compound, symmetry, theory, result
AgGa(SO4)2, C2/m, r²SCAN, hole mass (at 2° from [10−1]) 3.8 m_e; hole mass (along b) 5.6 m_e; hole mass (at 7° from [101]) 19 m_e
CsTiI2Cl, Cmcm, r²SCAN+U+rVV10, hole mass (along c) 1.9 m_e; hole mass (along b) 7.3 m_e; hole mass (along a) 16 m_e
chalcopyrite CuBSe2, I-42d, r²SCAN, hole mass (in the ab plane) 0.67 m_e; hole mass (along c) 0.44 m_e
Ba4Sb4Se11, Pnnm, r²SCAN+rVV10, hole mass (along b) 0.74 m_e; hole mass (along a) 0.98 m_e; hole mass (along c) 3.0 m_e
NaAlSe2, C2/c, r²SCAN, hole mass (along a) 1.2 m_e; hole mass (along b) 1.3 m_e; hole mass (normal to the ab plane) 48 m_e
MgZnSi2O6, Pbca, r²SCAN, hole mass (along a) 5.9 m_e; hole mass (along c) 7.0 m_e; hole mass (along b) 19 m_e
NpSe4Br6, P-1, r²SCAN+rVV10, hole mass (at 19° from [110]) 0.93 m_e; hole mass (at 19° from the normal to the ab plane) 1.7 m_e; hole mass (at 7° from [1−10]) 5.9 m_e
InF2, C2/c, r²SCAN, hole mass (at 3° from c) 0.58 m_e; hole mass (along b) 1.3 m_e; hole mass (at 3° from the normal to the bc plane) 11 m_e
AgCuF6, P312, r²SCAN, hole mass (in the ab plane) 1.9 m_e; hole mass (along c) 1.7 m_e
Ba2SiSe4, P21/c, r²SCAN+rVV10, hole mass (along a) 0.82 m_e; hole mass (along b) 0.99 m_e; hole mass (normal to the ab plane) 27 m_e
CuGa2O4, I41/amd, r²SCAN, hole mass (in the ab plane) 1.6 m_e; hole mass (along c) 28 m_e
KSr2RuO5, Immm, r²SCAN, hole mass (along a) 3.0 m_e; hole mass (along b) 12 m_e; hole mass (along c) 31 m_e
FrPH2, Pmmn, r²SCAN+rVV10, hole mass (along b) 0.37 m_e; hole mass (along a) 1.1 m_e; hole mass (along c) 34 m_e
FrAs4O6I, P6/mmm, r²SCAN+rVV10, hole mass (in the ab plane) 0.66 m_e
Sr5Cu2N4, P4/ncc, r²SCAN, hole mass (in the ab plane) 10 m_e; hole mass (along c) 17 m_e
K2UBr5, Pnma, r²SCAN+U, hole mass (along b) 20 m_e; hole mass (along c) 31 m_e
Rb3Pm3ThSe8, R-3m, r²SCAN+rVV10, hole mass (in the ab plane) 0.69 m_e; hole mass (along c) 8.0 m_e
Tl3CeY2Te6, C2/m, r²SCAN+rVV10, hole mass (normal to the ab plane) 0.41 m_e; hole mass (along a) 0.64 m_e; hole mass (along b) 0.64 m_e
Al2VS4, C2/m, r²SCAN, hole mass (along b) 1.1 m_e; hole mass (along a) 1.4 m_e; hole mass (normal to the ab plane) 18 m_e
Sr2CuCl6, P21/c, r²SCAN+rVV10, hole mass (along b) 8.0 m_e; hole mass (at 11° from a) 11 m_e; hole mass (at 11° from the normal to the ab plane) 23 m_e
Ba2CaTe3, Fddd, r²SCAN+rVV10, hole mass (along b) 0.63 m_e; hole mass (along a) 0.67 m_e; hole mass (along c) 0.69 m_e
Ag2ZrTe3, C2/m, r²SCAN+rVV10, hole mass (at 8° from c) 0.26 m_e; hole mass (along b) 0.37 m_e; hole mass (at 8° from the normal to the bc plane) 0.75 m_e
Cs4In2S5, P-1, r²SCAN+rVV10, hole mass (at 9° from a) 4.1 m_e; hole mass (at 9° from the normal to the ab plane) 17 m_e; hole mass (at 6° from b) 36 m_e
Na3TmSc2Se6, C2/m, r²SCAN, hole mass (along b) 0.45 m_e; hole mass (along a) 0.45 m_e; hole mass (normal to the ab plane) 4.3 m_e
KLuBeSe3, Cmcm, r²SCAN+rVV10, hole mass (along a) 0.22 m_e; hole mass (along c) 3.0 m_e; hole mass (along b) 3.2 m_e
Sr3Mn2NbO9, P-3m1, r²SCAN+U, hole mass (in the ab plane) 0.49 m_e; hole mass (along c) 0.40 m_e
C5H7N5O2S, P21/c, r²SCAN+rVV10, hole mass (at 2° from c) 20 m_e; hole mass (along b) 30 m_e
Li2MgSnBr6, R3, r²SCAN+rVV10, hole mass (in the ab plane) 2.6 m_e; hole mass (along c) 14 m_e
TlMnICl2, P21/m, r²SCAN+U+rVV10, hole mass (along c) 0.66 m_e; hole mass (along b) 3.0 m_e; hole mass (normal to the bc plane) 15 m_e
Rb2Ba2IrO6, C2/m, r²SCAN, hole mass (along b) 3.5 m_e; hole mass (at 8° from a) 6.2 m_e; hole mass (at 8° from the normal to the ab plane) 28 m_e
C10H15CuN3O4, P-1, r²SCAN+rVV10, hole mass (at 5° from [11−1]) 16 m_e
La2AuS4, P21/c, r²SCAN, hole mass (at 8° from the normal to the ab plane) 1.1 m_e; hole mass (along b) 2.0 m_e; hole mass (at 8° from a) 2.2 m_e